First-principles data

| formula | space group | method | remark | magnetic moment [μB per formula unit] |
|---|---|---|---|---|
| tetragonal Mg₂NiIn₈ | P4/mmm, no. 123 | r2SCAN | - | 0.00 |
| LaPrCl6 | P-6 | HSE06 | other calculations of this phase find no net moment | 2.0 |
| monoclinic CsCr₅Te₆Se₂ | C2/m, no. 12 | PBE | - | 3.00 |
| orthorhombic CoMnAs₂ | Pmn2₁, no. 31 | PBEsol | another spin order may be lower | 1.18 |